Simulation summary

crystal & symmetry & theory & hull distance [meV atom⁻¹] & crystal binding energy relative to isolated atoms [eV atom⁻¹] & electronic density of states at the Fermi level N(E$_{F}$) [per eV per atom] & band value of the electronic specific heat coefficient [mJ/(mol K²)] & calculated density [g/cm^3] & formation energy with SOC [eV atom⁻¹] \\
\hline
Zr$_{10}$MoBi$_{5}$ & I422 & r2SCAN & 18 & 5.00 & 0.81 & 30.6 & 9.23 & -0.344 \\